r2SCAN shifted to the HSE06 gap gives Ca2O9P2Ti [Cc] a refractive index n (λ → ∞) of 1.83, a high-frequency dielectric constant of 3.34, a n(589 nm) of 1.86, a long-wavelength birefringence of 0.083, a birefringence value (Δn) at λ = 589 nm of 0.094 and an Abbe value of 35.
r2SCAN predicts that CuAgAu [C2/m] has a real part ε1 of the complex permittivity for 633 nm light of -12 and an ε″(633 nm) of 4.9.
r2SCAN+rVV10 predicts that cubic ZnSe(100) grown on cubic ZnGa2O4(100), coincidence cell 2 has a shortest interatomic distance across the interface of 1.96 Å.
HSE06 gives Ge2O7ScY [C2] (remark: without LO-TO splitting) a highest-frequency Γ mode without LO–TO splitting of 937 cm-1.